orthorhombic Sm(OH)$_2$Cl [Pnma] was studied in r2SCAN, where its mean on site force constant (Sm) equals 214 N/m, its mean on site force constant (O) equals 374 N/m, its mean on site force constant (H) equals 276 N/m and its mean on site force constant (Cl) equals 56 N/m.
Within r2SCAN, Na2Pr4O2Cl9 [P21/m] is found to have a mean on site force constant (Na) of 26 N/m, a mean on site force constant (Pr) of 162 N/m, a mean on site force constant (O) of 155 N/m and a mean on site force constant (Cl) of 55 N/m.